Calculated properties

formula; space group; theory; λ_dip (reflectance) [nm]; reflectivity at the dip [%]
Ba2YS3; P-3m1; r2SCAN+rVV10; 630; 2
orthorhombic TiIrZn; Cmcm, No. 63; r2SCAN; 570; 46
tetragonal Rh8Pt; I4/mmm, No. 139; r2SCAN; 410; 75
orthorhombic Y6Mg5In; Cmmm, No. 65; r2SCAN; 490; 51
Ta2NiTe6; C2/m; r2SCAN+rVV10; 480; 35
tetragonal LaMg8; I4/mmm, No. 139; r2SCAN; 420; 68
monoclinic Zr2ZnAs; P2_1/m, No. 11; r2SCAN; 390; 42
La5PS4; I4/mmm; r2SCAN+rVV10; 560; 13
hexagonal CrP; P6_3/mmc, No. 194; r2SCAN; 400; 39
tetragonal Sr2Sc2Si2O; I4/mmm, No. 139; r2SCAN; 600; 36
CaY3Ag4; P4/mmm; r2SCAN; 570; 36
Ti2AuN MAX phase; -; r2SCAN; 630; 50
double hexagonal close-packed Ce; -; r2SCAN; 660; 69
CaLa2YAs4; P2/m; r2SCAN+rVV10; 420; 25
cubic Mg6Ni16As7; Fm-3m, No. 225; r2SCAN; 390; 42
BaLa2Cu6; P6/mmm; r2SCAN; 530; 44
orthorhombic DyIr2B2; Fddd, No. 70; r2SCAN; 690; 33
Nb2IrTe6; C2/m; r2SCAN+rVV10; 570; 34
Y2ThSi4; Immm; r2SCAN; 440; 38
trigonal YbZn2As2; P-3m1, No. 164; r2SCAN; 720; 31